According to r2SCAN+rVV10, C6H10GdN3O11P2 in C2/c, no. 15 has a nearest neighbours (Gd–O) of 2.29 Å.
According to r2SCAN+rVV10, KCmSe2 in R-3m, no. 166 has a nearest neighbours (Cm–Se) of 2.93 Å and a nearest neighbours (K–Se) of 3.29 Å.
At the r2SCAN level, Sr2Au3In in Fmmm shows a nearest neighbours (Au–In) of 2.73 Å and a nearest neighbours (Sr–Au) of 3.37 Å.
At the r2SCAN level, Fe1 Si2 Ti1 in Immm, no. 71 shows a nearest neighbours (Fe–Si) of 2.28 Å and a nearest neighbours (Ti–Si) of 2.58 Å.